Calculated properties

compound; method; ideal work of separation [J m-2]; shortest distance across the interface [Å]; interfacial dipole [eV]
cubic CsF (100) grown on tetragonal Ba2CaWO6 (110); r²SCAN+rVV10; 1.35; 2.15; -1.32